First-principles data

According to r2SCAN+rVV10, Cu$_{2}$PdTe$_{6}$ (#162) has a distance to the convex hull of 21 meV/atom, a crystal binding energy relative to isolated atoms of 3.21 eV/atom, a density of states at the Fermi level of 0.49 per eV per atom, a bare linear specific-heat coefficient γ$_{b}$ of 10.44 mJ/(mol K²), a mass density of 7.79 g/cm^3 and a formation energy with SOC of -0.127 eV/atom.
At the r²SCAN level, YScInGa (#216) shows a distance to the convex hull of 120 meV/atom, a crystal binding energy relative to isolated atoms of 3.90 eV/atom, a density of states at the Fermi level of 0.48 per eV per atom, a bare linear specific-heat coefficient γ$_{b}$ of 4.56 mJ/(mol K²) and a mass density of 5.84 g/cm^3.
According to r²SCAN, Pa$_{2}$TeS (#166) has a distance to the convex hull of 38 meV/atom, a crystal binding energy relative to isolated atoms of 5.75 eV/atom, a density of states at the Fermi level of 1.23 per eV per atom, a bare linear specific-heat coefficient γ$_{b}$ of 11.56 mJ/(mol K²), a mass density of 10.41 g/cm^3 and a formation energy with SOC of -1.275 eV/atom.
At the r²SCAN level, IrSb$_{2}$ (#58) shows a distance to the convex hull of 43 meV/atom, a crystal binding energy relative to isolated atoms of 4.46 eV/atom, a density of states at the Fermi level of 0.31 per eV per atom, a bare linear specific-heat coefficient γ$_{b}$ of 2.19 mJ/(mol K²), a mass density of 10.64 g/cm^3 and a formation energy with SOC of -0.380 eV/atom. When IrSb2 (P21/c) is measured, the density is 10.98 g/cm³ (300 K).
According to r²SCAN, MnNiRh2 (P4/mmm) has a distance to the convex hull of 41 meV/atom, a crystal binding energy relative to isolated atoms of 4.87 eV/atom, a density of states at the Fermi level of 0.90 per eV per atom, a bare linear specific-heat coefficient γ$_{b}$ of 8.52 mJ/(mol K²) and a mass density of 10.28 g/cm^3.
At the r²SCAN level, ZrNbAl$_{2}$ (#123) shows a distance to the convex hull of 103 meV/atom, a crystal binding energy relative to isolated atoms of 5.22 eV/atom, a density of states at the Fermi level of 0.50 per eV per atom, a bare linear specific-heat coefficient γ$_{b}$ of 4.72 mJ/(mol K²) and a mass density of 5.52 g/cm^3.
At the r²SCAN level, Ta$_{7}$Mo$_{5}$ (#65) shows a distance to the convex hull of 59 meV/atom, a crystal binding energy relative to isolated atoms of 7.11 eV/atom, a density of states at the Fermi level of 0.77 per eV per atom, a bare linear specific-heat coefficient γ$_{b}$ of 21.7 mJ/(mol K²), a mass density of 14.29 g/cm^3 and a formation energy with SOC of -0.126 eV/atom.
According to r²SCAN, ScZn$_{2}$Ge$_{2}$ (#63) has a distance to the convex hull of 29 meV/atom, a crystal binding energy relative to isolated atoms of 3.30 eV/atom, a density of states at the Fermi level of 0.24 per eV per atom, a bare linear specific-heat coefficient γ$_{b}$ of 2.85 mJ/(mol K²) and a mass density of 6.45 g/cm^3.